First-principles data

Tl3U2NpSe6 (C2/m) by r²SCAN+rVV10 → unsigned on-site spin magnetic moment (U, w/ SOC) 2.48 μB, unsigned on-site spin magnetic moment (Np, w/ SOC) 3.63 μB, total spin moment M_spin with spin–orbit coupling (SOC) 9.64 μB per formula unit
BaSn2VF8 (P-1) by r²SCAN+U → unsigned on-site spin magnetic moment (V, w/ SOC) 2.27 μB, total spin moment M_spin with spin–orbit coupling (SOC) 3.00 μB per formula unit
ZnNpO4 (Cmmm) by r²SCAN+U → unsigned on-site spin magnetic moment (Np, w/ SOC) 0.86 μB
FeSn2O2Cl2 (C2/m) by r²SCAN+U+rVV10 → unsigned on-site spin magnetic moment (Fe, w/ SOC) 3.37 μB